| Compound | Symmetry | System | Theory | Remark | Magnetization M [μ_B/atom] |
|---|---|---|---|---|---|
| MgTiSb2O8 | Immm | - | DFT-r2SCAN | - | 0.00 |
| Ca3OsN3 | #63 | - | DFT-r2SCAN | - | 0.00 |
| Ti3VIn2C2 | P3m1 | - | DFT-r2SCAN | - | 0.00 |
| Cd3Ga2S6 | #146 | - | r²SCAN+rVV10 | - | 0.00 |
| Y2NbVO8 | I-4 | - | DFT-r2SCAN | - | 0.00 |
| KCuBr3 | #14 | - | r²SCAN+rVV10 | - | 0.00 |
| CsMo2O6 | #160 | - | r²SCAN+rVV10 | the magnetic order is undecided | 0.00 |
| AlTi2O5F | #87 | - | DFT-r2SCAN | - | 0.00 |
| CuZnAlTe3 | Cm | - | r²SCAN+rVV10 | - | 0.00 |
| Rb2ReF6 | #164 | on the lattice of K2ReF6 | AM05 | - | 0.33 |
| Pb2RuTaO6 | #123 | - | optB88-vdW | - | 0.10 |
| LiBa4Y2Cu5O14 | #42 | - | DFT-r2SCAN | - | 0.00 |
| LaFeSn3 | I4mm | - | DFT-r2SCAN | - | 0.27 |
| Ba8MgIn2 | C2/m | - | DFT-r2SCAN | - | 0.09 |
| Ag2TiCrS4 | P2/m | - | DFT-r2SCAN | doubtful | 0.25 |
| Ruddlesden–Popper NaPrTiO4 | - | - | r²SCAN+SOC | - | 0.28 |